With vdW-DF2, we obtain for orthorhombic CoNi4 (space group Immm) a unit cell volume (Z = 2) of 117.1 Å³.
Calculations on orthorhombic CsSr4Ge5 (space group Cmcm) with DFT-PBE yield a volume of the unit cell (40 atoms) of 1274 Å³.
With HSEsol, we obtain for tetragonal HfTiNbCu (space group P4mm) a unit cell volume of 67.25 Å³ and a number of formula units Z of 1.
With r2SCAN+rVV10, we obtain for monoclinic K5Sb4 (space group C2/m) a conventional cell volume (Z = 2) of 698.4 Å³.
With PET-OMAD-S (machine-learned potential), we obtain for monoclinic Ga6Se7 (space group P21/m) (remark: doubtful: it relaxed to a cell whose proportions differ from the given one's by over 8%) a cell volume of 571.5 Å³ and a number of formula units Z of 2.
With DFT (r2SCAN), we obtain for tetragonal Ti5ZnSi2 (space group I4/mmm) a unit cell volume (16 atoms) of 243.0 Å³.
With PET-MAD-S 1.6 (machine-learned potential), we obtain for NaLiAsPN4 (space group I-4) a cell volume V of 173.8 Å³ and a number of atoms in the cell of 16.
With DFT (r2SCAN), we obtain for rhombohedral Sm2Cr2Co15 (space group R-3m) a unit-cell volume (hexagonal axes) of 732.4 Å³ and a number of atoms in the cell of 57.
Calculations on monoclinic Hf4Se5S3 (space group Pm) with rVV10 yield a conventional cell volume (12 atoms) of 300.4 Å³.
With PBE+D3(BJ), we obtain for hexagonal WMoSe4 (space group P-6m2) a cell volume (6 atoms) of 118.8 Å³ and a volume per atom of 19.80 Å³.
With r2SCAN+rVV10, we obtain for monoclinic C16H14N4O6 (space group C2/c) a conventional cell volume of 1426 Å³, a number of formula units Z of 4 and a volume per atom of 8.910 Å³.
With PET-OMat-S+D3(BJ) (machine-learned potential), we obtain for orthorhombic PbZn3Se2Te2 (space group Pmm2) a unit cell volume of 233.1 Å³ and a number of atoms in the cell of 8.
Calculations on hexagonal Ti4ZnInO2 (space group P-6m2) with hybrid DFT (HSE06) yield a cell volume V of 107.7 Å³, a number of atoms in the cell of 8 and a volume per atom of 13.46 Å³.
With r2SCAN+D3(BJ), we obtain for orthorhombic Nb2WMoSe8 (space group Pmm2) a unit cell volume of 254.5 Å³ and a number of atoms in the cell of 12.
With DFT (r2SCAN), we obtain for tetragonal Al2V3O8 (space group P43212) a unit cell volume (Z = 4) of 539.8 Å³.
Calculations on hexagonal ZrCd2 (space group P63/mmc) with optB88-vdW yield a volume of the conventional unit cell of 252.0 Å³ and a number of formula units Z of 4.
With r2SCANh, we obtain for tetragonal ZnBe4(CN2)5 (space group P42/mmc) a unit cell volume of 600.8 Å³ and a number of formula units Z of 2.
Calculations on orthorhombic Sr2FeO3 (space group Immm) with DFT (r2SCAN) yield a unit cell volume of 179.0 Å³ and a number of atoms in the cell of 12.
Calculations on Cs3RbPb2SnSi (space group Cc) with r2SCAN+rVV10 yield a unit cell volume (32 atoms) of 1433 Å³.
Calculations on orthorhombic ErBiW2O9 (space group Pnma) with AM05 yield a unit-cell volume (Z = 4) of 706.2 Å³.
Calculations on Sr3Y8CrF32 (space group Cm) with r2SCAN0 yield a volume of the conventional unit cell (Z = 2) of 1175 Å³.
Calculations on orthorhombic NiAl (space group Pmmn) with DFT (r2SCAN) yield a unit cell volume (Z = 6) of 142.4 Å³.
With MACE-MPA-0 (machine-learned potential), we obtain for monoclinic MgGa5 (space group C2/m) a conventional cell volume (12 atoms) of 225.7 Å³.
With hybrid DFT (HSE06), we obtain for rhombohedral Na2ScO6I (space group R-3) a unit cell volume (hexagonal axes, Z = 3) of 348.6 Å³.